Simulation summary

When Au₂ZnO₄ [#227] is calculated with r2SCAN meta-GGA, the unit cell volume is 725.1 Å³ and the number of formula units Z is 8. We ran DFT (PBEsol) on NiAgGe₂ [#11] and found that its cell volume V (Z = 2) is 123.5 Å³. We ran r2SCAN+rVV10 on Tl₂CuHgI₆ [#12] and found that its cell volume V is 754.4 Å³ and its number of formula units Z is 2. We ran MACE-MPA-0 (machine-learned potential) on Cs₂ThI₆ [#164] and found that its cell volume is 468.8 Å³ and its number of atoms in the cell is 9. We ran DFT (PBEsol) on ThCr2Si2-type ScCo₂Si₂ and found that its unit cell volume is 132.6 Å³ and its number of formula units Z is 2. We ran rVV10 on Sc2SiGeSe6 [R3] and found that its unit cell volume (hexagonal axes) is 756.0 Å³, its number of formula units Z is 3 and its volume per atom is 25.20 Å³. We ran r2SCAN meta-GGA on LiSc₄Ge₄ [#62] and found that its cell volume V (36 atoms) is 680.0 Å³ and its volume per atom is 18.89 Å³. We ran r2SCAN meta-GGA on KAg₂AsO₄ [#23] and found that its cell volume (Z = 2) is 246.1 Å³ and its volume per atom is 15.38 Å³.